Calculated properties

crystal, symmetry, case, functional, remark, result
amorphous Hf16.67O66.67Si16.67, -, carbon in an interstitial position, HSE, this method missed its lab check; a learned potential made the glass, "1σ site-to-site variation in the vertical trap level above EV, charge state change -2 to -1 0.46 eV; 1σ site-to-site variation in the vertical trap level above EV, charge state change -3 to -2 0.53 eV"
C6H16N6NiS2, P-1, -, r2SCAN+rVV10, -, mean atoms-in-molecules (AIM) charge on Ni 0.71 e; mean atoms-in-molecules (AIM) charge on C 0.55 e; mean atoms-in-molecules (AIM) charge on N -0.98 e; mean atoms-in-molecules (AIM) charge on H 0.15 e; mean atoms-in-molecules (AIM) charge on S -0.26 e
Sr3Te2Se, Immm, -, r2SCAN+rVV10, -, strontium phonon band centre 109 cm^-1; tellurium phonon band centre 94 cm^-1; selenium phonon band centre 110 cm^-1
MoPdPt, Pnma, -, r²SCAN, -, mean atoms-in-molecules (AIM) charge on Mo 0.99 e; mean atoms-in-molecules (AIM) charge on Pd -0.30 e; mean atoms-in-molecules (AIM) charge on Pt -0.69 e
Mn7(HPO4)4(PO4)2, P-1, -, r2SCAN+U, -, effective mass of holes in the a direction 1.7 m₀
CaMn2O8, P-3m1, -, rVV10, -, atomic volume 14.5 Å³/atom
triclinic CuWO4, -, pressurized to 6 GPa, PBEsol+DMFT, -, largest long-lived d-shell local moment in the paramagnetic state 0.891 Bohr magnetons; maximum short-time (τ = 0) d-shell moment 0.967 Bohr magnetons
FeOTe, Pmma, -, r2SCAN+rVV10, -, principal component of the electric field gradient at the iron site 1.56 ×10²¹ V/m²; Fe-site field-gradient asymmetry parameter 0.57; principal component of the electric field gradient at the oxygen site -4.79 ×10²¹ V/m²; O-site field-gradient asymmetry parameter 0.02; magnitude of e²qQ/h at the O site 2.97 MHz; highest zero-field quadrupole resonance frequency of the O nuclei 0.889 MHz